Simulation summary

ordered Sc0.625Ga0.375N (Cmm2); mBEEF (remark: doubtful: it includes the strain energy of another functional's geometry); energy relative to the P2/m order -0.581 meV/atom